Calculated properties

formula  space group  theory  formation energy from the elements [eV atom⁻¹]
Cr3SnGe2  P6/mmm, no. 191  SevenNet-l3i5 (machine-learned potential)  0.05